Task: estimate the r2SCAN result for SrRh$_{2}$Pb [Fm$\bar{3}$m].
Answer: magnetic moment per formula unit 0.00 μB